* NdTa<sub>7</sub>O<sub>19</sub> (P-6c2): DFT-r2SCAN effective e<sub>33</sub> along the optimum direction 0.05 C/m², max. longitudinal piezo coefficient d 2.6 pC/N, maximum shear piezoelectric coefficient d 5.1 pC/N, magnitude of the hydrostatic piezoelectric strain constant 0.0 pC/N, largest longitudinal piezoelectric voltage constant 8.9 mV m/N, maximum k_t² 0.0 %
* Zn2GeSiN4 (P21): DFT-r2SCAN effective e<sub>33</sub> along the optimum direction 0.76 C/m², max. longitudinal piezo coefficient d 2.5 pC/N, maximum shear piezoelectric coefficient d 3.7 pC/N, magnitude of the hydrostatic piezoelectric strain constant 0.2 pC/N, largest longitudinal piezoelectric voltage constant 26.7 mV m/N, maximum k_t² 1.5 %
* Ba<sub>2</sub>TeO<sub>5</sub> (C2): DFT-r2SCAN effective e<sub>33</sub> along the optimum direction 0.42 C/m², magnitude of the hydrostatic piezoelectric strain constant 11.1 pC/N, largest longitudinal piezoelectric voltage constant 400 mV m/N, maximum k_t² 3.9 %, max. thickness-shear k² 13.1 %, highest transverse thin-film piezoelectric coefficient e<sub>31</sub>,f 0.65 C/m²
* CuHg2AlTe4 (Pmn21): r²SCAN+rVV10 and r²SCAN effective e<sub>33</sub> along the optimum direction 0.11 C/m², max. longitudinal piezo coefficient d 2.8 pC/N, maximum shear piezoelectric coefficient d 6.2 pC/N, magnitude of the hydrostatic piezoelectric strain constant 1.6 pC/N, largest longitudinal piezoelectric voltage constant 19.3 mV m/N, maximum k_t² 0.1 %
* RbSnIO<sub>6</sub> (P6<sub>3</sub>22): DFT-r2SCAN effective e<sub>33</sub> along the optimum direction 0.00 C/m², max. longitudinal piezo coefficient d 0.0 pC/N, maximum shear piezoelectric coefficient d 1.1 pC/N, magnitude of the hydrostatic piezoelectric strain constant 0.0 pC/N, largest longitudinal piezoelectric voltage constant 0.0 mV m/N, maximum k_t² 0.0 %
* AgCu2NbSe4 (P-42m): r²SCAN+rVV10 and r²SCAN effective e<sub>33</sub> along the optimum direction 0.09 C/m², max. longitudinal piezo coefficient d 3.4 pC/N, maximum shear piezoelectric coefficient d 6.2 pC/N, magnitude of the hydrostatic piezoelectric strain constant 0.0 pC/N, largest longitudinal piezoelectric voltage constant 54.4 mV m/N, maximum k_t² 0.3 %
* 24R-SiC: DFT-r2SCAN effective e<sub>33</sub> along the optimum direction 0.04 C/m², max. longitudinal piezo coefficient d 0.1 pC/N, maximum shear piezoelectric coefficient d 0.2 pC/N, magnitude of the hydrostatic piezoelectric strain constant 0.0 pC/N, largest longitudinal piezoelectric voltage constant 1.1 mV m/N, maximum k_t² 0.0 %
* DyAgSe<sub>2</sub> (P2<sub>1</sub>2<sub>1</sub>2<sub>1</sub>): DFT-r2SCAN effective e<sub>33</sub> along the optimum direction 0.04 C/m², max. longitudinal piezo coefficient d 0.8 pC/N, maximum shear piezoelectric coefficient d 4.9 pC/N, magnitude of the hydrostatic piezoelectric strain constant 0.0 pC/N, largest longitudinal piezoelectric voltage constant 5.7 mV m/N, maximum k_t² 0.0 %